Simulation summary

formula; space group; method; result
Mn2Co4GaGe (manganese cobalt gallium germanide); R-3m; phonons alone in PBEsol, with the spins held in order, at 300 K; phonon-limited electrical resistivity at room temperature 21.90 μΩ-cm
Co9Fe3Si3B; I4mm; phonons alone in PBEsol, with the spins held in order, at 300 K; "phonon-limited electrical resistivity at room temperature 14.33 μΩ-cm; phonon-limited electron MFP at room temperature 10.0 nm"